First-principles data

| Crystal | Space group | System | Method | Bulk modulus B0 [GPa] | experiment |
|---|---|---|---|---|---|
| monoclinic NaTi5Se8 | C2/m | - | r²SCAN | 51 | - |
| ZnCr2O4 | Fd-3m | - | r²SCAN | 200 | bulk modulus = 183.1 GPa (spinel) |
| CuMg14HgO16 | Pmmm | - | r2SCAN+U | 163 | - |
| rhombohedral Sc3In3HfSe8 | R-3m | - | r2SCAN+rVV10 | 41 | - |
| chalcopyrite TlCuS2 | - | - | r²SCAN | 64 | - |
| tetragonal TaAu2 | I4/mmm | - | r²SCAN | 177 | - |
| monoclinic CaCuAuGeS4 | C2 | - | PET-OMAD-S+D3(BJ) (machine-learned potential) | 58 | - |
| VW4Se10 | R3m | - | r2SCAN+rVV10 | 50 | - |
| Sr2Ca3Rh2 | C2/m | - | r²SCAN | 30 | - |
| tetragonal CaZrIr4Si4 | P4/mmm | - | r²SCAN | 187 | - |
| monoclinic MnPdTe4 | C2/m | - | MACE-MPA-0 (machine-learned potential) | 41 | - |
| rocksalt TiC | - | - | HSE06 | 277 | bulk modulus = 240.1 GPa |
| tetragonal FeRh4In3 | P4/mmm | - | r²SCAN | 181 | - |
| tetragonal Zr6ZnIn | P4/mmm | - | r²SCAN | 98 | - |
| Sr3Ag8TiNb3O13 | P-1 | - | r2SCAN+rVV10 | 128 | - |
| rhombohedral Ba3SrZn2W2O12 | R3m | - | r²SCAN | 145 | - |
| tetragonal BaCuGe3 | I4mm | - | PET-OMat-S (machine-learned potential) | 58 | - |
| Ti2N2ICl | Pmma | - | r2SCAN+rVV10 | 34 | - |
| orthorhombic YCu2 | Imma | - | r²SCAN | 87 | - |
| alpha-BeH2 | Ibam | - | PET-OMat, Reuss's bound at 300 K, on a structure that the potential relaxed and DFT didn't | 20 | - |
| trigonal SrBeSbH | P3m1 | - | r2SCAN+rVV10 | 54 | - |
| tetragonal Nb2Co2Pd | P4/mbm | - | r²SCAN | 198 | - |
| orthorhombic MoRhP | Pnma | - | r²SCAN | 254 | - |
| orthorhombic TiCoGe | Pnma | - | r²SCAN | 157 | - |
| SrIn2AsP | P63mc | - | r2SCAN+rVV10 | 56 | - |
| hexagonal Cs3In2Br9 | P63/mmc | - | r2SCAN+rVV10 | 15 | - |
| orthorhombic NiAgIn | Cmcm | - | r²SCAN | 114 | - |
| Mo4CuGeC2 | P-6m2 | - | GGA-PBEsol | 224 | - |
| trigonal SrMoTeO6 | P312 | on the lattice of SrMnTeO6 | GGA-PBEsol | 143 | - |
| cubic Ni5Be4Si4 | P-43m | - | r²SCAN | 171 | - |
| monoclinic La2PN | P2/c | - | r²SCAN | 55 | - |
| orthorhombic EuSi | Cmcm | - | r²SCAN | 54 | - |